Task: estimate the r2SCAN with HSE06 band edges result for the Ti3AlC2/α-Ga2O3(0001) interface (remark: this method failed its lab check).
Answer: Schottky barrier to the conduction band -0.43 eV and Schottky barrier to the valence band 5.06 eV

Q: What does r2SCAN meta-GGA give for Ta on ZnSe(001)?
A: The interface energy per unit area is 0.68 J/m².